First-principles data

At the r2SCAN level, Cu<sub>3</sub>HfTe<sub>4</sub> (space group Pmc2<sub>1</sub>, #26) (element: Te) shows an avg. screening shift (Te 3d5/2) of 0.50 eV.